First-principles data

Rh-Pd-Au-In compound RhPdAuIn2 [Cmmm], (110) surface
functional: r2SCAN
surface energy: 1.16 J/m2

Y5Au4Al [P4/mmm], (110) surface, 10.1 Å film
functional: r2SCAN+SOC
surface energy: 1.09 J/m2

K-Mg-Pt compound KMg5Pt2 [Immm], (010) surface
functional: r2SCAN+rVV10
surface energy: 0.79 J/m2

aluminum tungsten nitride (Al2W3N6) [P63/mcm], (0001) surface
functional: r2SCAN
surface energy: 2.44 J/m2

rubidium tin oxide (Rb2SnO2) [P-1], (011) surface
functional: r2SCAN+rVV10
surface energy: 0.21 J/m2

sodium gold selenide (NaAuSe2) [P21/c], (010) surface, film thickness 12.5 Å
functional: vdW-DF-cx
remark: doubtful: it includes the strain energy of another functional's geometry
surface energy: 0.85 J/m2

TiSb2 [Pnma], (102) surface
functional: r2SCAN+rVV10
surface energy: 0.98 J/m2

Sn2(AsO4)(PO4)(OH)2·2H2O(1-12) surface [P1]
functional: r2SCAN
surface energy: 0.64 J/m2

scandium indium gallium nitride (Sc4InGaN2) [P-6m2], (11-20) surface, film thickness 8.0 Å
functional: SevenNet-l3i5 (machine-learned potential)
surface energy: 0.94 J/m2

LiCa3RuO6 [R-3c], (01-12) surface
functional: r2SCAN
surface energy: 1.18 J/m2

AuGeSiP3(010) surface [Cc]
functional: r2SCAN+rVV10
surface energy: 0.74 J/m2

Zr-W-Re compound Zr2W3Re [R-3m], (01-12) surface
functional: r2SCAN
surface energy: 3.35 J/m2

delafossite CuScO2 [R-3m], (01-12) surface
functional: r2SCAN+U
surface energy: 0.87 J/m2

aluminum titanium nitride (AlTi3N4) [Pm-3m], (110) surface, terminated by half a plane of Ti2N2, with AlTiN2 beneath
functional: r2SCAN
surface energy: 2.23 J/m2

barium lanthanum telluride (Ba3LaTe4) [Cmmm], (110) surface, terminated by half a plane of Ba, with 2 Te beneath
functional: r2SCAN+rVV10
surface energy: 0.83 J/m2

Ba-Sr-Au compound BaSrAu4 [Immm], (100) surface, film thickness 7.1 Å
functional: BEEF-vdW
remark: doubtful: it includes the strain energy of another functional's geometry
surface energy: 0.64 J/m2